DFT results

Crystal  Space group  Functional  Result
BaSrCo4O8  Imm2, No. 44  PBE+U  volume of the conventional unit cell 421.1 Å³; number of atoms in the cell 28
Ta5VN6  P-6, No. 174  PET-MAD-S 1.6 (machine-learned potential)  volume of the conventional unit cell 133.5 Å³; number of formula units Z 1; volume per atom 11.13 Å³
MnIrCoGe  F-43m  PET-OMat-S (machine-learned potential)  volume of the conventional unit cell (Z = 4) 212.1 Å³; volume per atom 13.25 Å³
SnReSeTe3  P3m1, No. 156  rev-vdW-DF2  volume of the conventional unit cell (Z = 1) 162.8 Å³
Cs2SbICl5  P4/mmm, No. 123  HSEsol  volume of the conventional unit cell 616.7 Å³; number of formula units Z 2
CaLiSeF  P4/nmm, No. 129  r²SCAN-L  volume of the conventional unit cell (Z = 2) 134.2 Å³
Cr3Fe  P2/m, No. 10  DFT-r2SCAN  volume of the conventional unit cell 49.28 Å³; number of atoms in the cell 4; volume per atom 12.32 Å³
quadruple perovskite NaCu3Ru4O12  -  DFT-r2SCAN  volume of the conventional unit cell (Z = 2) 402.0 Å³